{"compound": "TiCo4Ga3", "space_group": "R-3m", "method": "r²SCAN", "average volume per atom [A^3/atom]": 12.0}
{"compound": "EuB2O4", "space_group": "Pbcn", "method": "r²SCAN+U", "average europium spin moment with its induced spin polarisation included [Bohr magnetons]": 6.99}
{"compound": "Sc2FeNiC", "space_group": "P4/mmm", "method": "r²SCAN", "total magnetic moment per atom [μ_B/atom]": 0.00}
{"compound": "Cm AlGa3N4(010) [wurtzite (11-20)] on R-3m Sb2Te3(0001)", "method": "r²SCAN+rVV10", "ideal work of separation (W_sep) [J m⁻²]": 0.47, "minimum distance across the interface d_min [angstrom]": 2.86, "interface dipole potential [eV]": 0.62}
{"compound": "Si3C2Ge", "space_group": "Cm", "system": "-1.5% biaxial strain in the (001) plane", "method": "GGA-PBEsol", "electronic density of states near the Fermi level (within about 0.4 eV) [states/eV per atom]": 0.137, "strain energy [meV per atom]": 4.850, "average in-plane stress (tensile positive) [GPa]": -3.601}
{"compound": "Ca5Cu", "space_group": "Pmma", "method": "r²SCAN", "density [g cm⁻³]": 2.02}
{"compound": "Pb4HgCl8", "space_group": "C2/m", "method": "r²SCAN+rVV10", "average volume per atom [A^3/atom]": 31.3}
{"compound": "TiCuSi", "space_group": "Pnma", "method": "r²SCAN", "average Bader volume of Ti [Å3]": 10.4, "average Bader volume of Cu [Å3]": 13.4, "average Bader volume of Si [Å3]": 16.9}
{"compound": "Sc4Pt2AuZn", "space_group": "R-3m", "method": "r²SCAN", "V_zz at the Zn nucleus [×10²¹ V/m²]": -1.22, "(V_xx − V_yy)/V_zz at the Zn site": 0.00, "Zn quadrupolar coupling constant C_Q (absolute value) [MHz]": 3.59, "highest-frequency Zn NQR line [MHz]": 1.08}
{"compound": "V2MoO8(010)/P(010) interface", "method": "r²SCAN+rVV10", "minimum distance across the interface d_min [angstrom]": 1.50}
{"compound": "Li4Ge3SiO10", "space_group": "P1", "method": "r²SCAN", "elastic modulus c11 [GPa]": 117, "elastic modulus c12 [GPa]": 24.6, "elastic modulus c13 [GPa]": 39.1, "elastic modulus c22 [GPa]": 76.5, "elastic modulus c23 [GPa]": 58.7, "elastic modulus c33 [GPa]": 151}
{"compound": "FeInO", "space_group": "P4/mmm", "method": "r²SCAN+rVV10", "V_zz at the Fe nucleus [×10²¹ V/m²]": 7.19, "(V_xx − V_yy)/V_zz at the Fe site": 0.01, "V_zz at the In nucleus [×10²¹ V/m²]": 13.6, "(V_xx − V_yy)/V_zz at the In site": 0.03, "In quadrupolar coupling constant C_Q (absolute value) [MHz]": 254, "highest-frequency In NQR line [MHz]": 42.3}
{"compound": "In2AlN3", "space_group": "Cmc21", "system": "oxygen on the nitrogen site, Wyckoff site 8b, x = 0.15, y = 0.18, z = 0.6, at equilibrium with the host's decomposition phases", "method": "r²SCAN with HSE06 band edges", "remark": "further charges may be stable", "defect formation energy of the +1 charge state for E_F at the valence band edge [eV]": -1.47}
{"compound": "C27H22N2O", "space_group": "P-1", "system": "at a pressure of 1 GPa", "method": "HSE06+D3(BJ)", "theoretical lowest direct bandgap [eV]": 2.671, "hole conductivity effective mass (directional harmonic mean) [m_e]": 2.140}
{"compound": "KNaZn2As2", "space_group": "P-3m1", "system": "wavelength: 630, thickness: 600, diameter: 10, bias: 0.5, gap: HSE06, bands: semilocal", "method": "HSE06, with r²SCAN's spin-orbit correction", "theoretical photodiode band gap [eV]": 1.22}
{"compound": "YPt2ZnGa2", "space_group": "P-3m1", "method": "r²SCAN", "colour parameter L*": 78, "CIE a*": 8, "CIE 1976 b* coordinate": 14, "C*_ab": 16}
{"compound": "CrNbS5", "space_group": "P21/m", "system": "temp. 600 K", "method": "r²SCAN+rVV10", "median v_g of heat-carrying phonons along the κ_max direction [km/s]": 2.3, "median phonon scattering time for heat-carrying modes in the direction of best heat conduction [ps]": 5.4}
{"compound": "Sr2Au4SnSi3", "space_group": "P-4m2", "method": "r²SCAN", "Fermi-level DOS projected onto Sr 4d orbitals (per eV per Sr atom)": 0.30, "Fermi-level DOS projected onto Au 5d orbitals (per eV per Au atom)": 0.11, "Fermi-level DOS projected onto Sn 5s orbitals (per eV per Sn atom)": 0.089, "Fermi-level DOS projected onto Sn 5p orbitals (per eV per Sn atom)": 0.34, "Fermi-level DOS projected onto Si 3p orbitals (per eV per Si atom)": 0.45}
{"compound": "CoNi2Pt", "space_group": "P4/mmm", "method": "r²SCAN + spin-orbit coupling", "magneto-crystalline anisotropy energy density K_MCA [MJ/m³]": -3.18, "magnetocrystalline energy [meV per magnetic atom]": -0.32, "spin-only magnetisation [T]": 0.98}
{"compound": "Mg2ZnN2", "space_group": "I4/mmm", "system": "temp. 300 K", "method": "r²SCAN", "κ_ph [W/m-K]": 18, "isotopically pure κ_ph [W/m-K]": 19, "lattice thermal conductivity κ_L for 100 nm grains [W/m-K]": 11, "lattice heat diffusivity [mm²/s]": 6.6, "constant-volume heat capacity [MJ/(m³ K)]": 2.71, "anharmonic phonon line width in % of frequency (heat-capacity-weighted average)": 1.5}
{"compound": "Ca2Ni3PdSb4", "space_group": "P-4m2", "method": "r²SCAN", "intensity reflection coefficient at 450 nm [%]": 37, "intensity reflection coefficient at 550 nm [%]": 39, "intensity reflection coefficient at 633 nm [%]": 51, "intensity reflection coefficient at 650 nm [%]": 53}
{"compound": "Nb6Mo5Al", "space_group": "Immm", "method": "r²SCAN", "shear modulus [GPa]": 78.5, "modulus of elasticity in tension [GPa]": 209, "Poisson coefficient": 0.33, "density [g cm⁻³]": 8.80, "incompressibility K [GPa]": 210, "universal elastic anisotropy index": 0.15}
{"compound": "Hf8Pd3In", "space_group": "P4/mmm", "method": "r²SCAN", "imaginary part of the interband dielectric function at 0.5 eV": 49, "imaginary part of the interband dielectric function at 0.75 eV": 31, "imaginary part of the interband dielectric function at 1 eV": 26, "imaginary part of the interband dielectric function at 1.25 eV": 25, "imaginary part of the interband dielectric function at 1.5 eV": 25, "imaginary part of the interband dielectric function at 2 eV": 25}
{"compound": "Bi2MnTe4", "space_group": "R-3m", "method": "GGA-PBEsol", "compression modulus [GPa]": 35}